Computed values

r2SCAN gives Sc₅Ni₂Ir [#140] a volume per atom of 18 Å^3/atom. r2SCAN gives TaCo4Al5 [P4/mmm] an incompressibility of 177 GPa. r2SCAN gives Zr3CoAl3Ge2 [P-62m] a L* (CIELAB colour) of 76, a CIE 1976 a* coordinate of 3, a CIE b* of 0.00 and a colour coordinate C* (CIELAB) of 3. r²SCAN+U gives Mg₁₄CoVO₁₆ [#47] a density-of-states mass of conduction electrons of 11 m_e, a 300 K effective density of conduction-band states NC of 8.8e+20 cm⁻³, an E(next same-spin CB) − E(lowest CB) of 1.00 eV, an effective hole mass for density of states calculations of 17 m_e, a valence band effective density of states Nv at room temperature of 1.8e+21 cm⁻³ and an energy separation to the next valence band of the same spin of 0.02 eV. r2SCAN predicts that La₂MoMnSi₂C [#8] has an elastic modulus c44 of 74.5 GPa, an elastic modulus c55 of 29.5 GPa, an elastic modulus c66 of 56.1 GPa, an elastic modulus c15 of -9.5 GPa, an elastic modulus c25 of -5.4 GPa and an elastic modulus c35 of -35.6 GPa. r2SCAN gives Hf₆AlGaP [#174] an enthalpy of formation of -0.7 eV per atom. DD-RSH-CAM with spin-orbit coupling gives CdAlSbSe [#24] a calculated band-gap energy of 1.3 eV. r2SCAN predicts that BaNi₂Sn [#166] has an abs(CQ) for Ni of 14.5 MHz, a highest-frequency Ni NQR line of 7.24 MHz, an electric field gradient (EFG) Vzz at tin nuclei of 19.0 ×10²¹ V/m² and a Sn quadrupolar asymmetry parameter ηQ of 0.00. r²SCAN+rVV10 gives Pb(AsF₆)F [#2] a m* of holes at 5° from the normal to (100) of 3.2 m_e and a hole effective mass mh* at 2° to the [011] axis of 4.5 m_e. HSE06 gives Sr4Rh2ZrO9 [P321] a calculated smallest direct gap of 3.90 eV and a calculated energy gap including spin-orbit interaction of 3.81 eV. r2SCAN gives Y₂Co₂Zn₁₅ [#166] a volume per atom of 15 Å^3/atom. DD-RSH-CAM gives V_O in Mg₃(BO₃)F₃ [#176] (remark: further charges may be stable) a (−/2−) charge transition level above the VBM of 9.23 eV and a (−/2−) charge transition level below the CBM of 1.50 eV. GAM gives HfPdAgAl [#216] an enthalpy of formation of -0.3 eV per atom. HSE06 predicts that the V_Si–V_N pair in Si₂N₂O [#36] (remark: v_N–v_Si can rearrange into a lower defect; shallow levels aren't counted) has a most positive stable net charge of 2 e. r2SCAN predicts that NbNiAs2 [Pnma] has an unscreened free-electron (Drude) plasma energy of 2.70 eV, a smallest principal Drude plasma energy ħω_p of 2.34 eV, an energy of the lowest plasmon mode of 20.98 eV, an αs (opaque sample) of 47 %, a light transmittance τv of a 10 nm layer of 26 % and a width of the energy range where the principal components of Re ε differ in sign of 0.00 eV. optB86b-vdW gives Co₂PtNi₂ [#12] a magnetic moment of 1.0 μ_B/atom.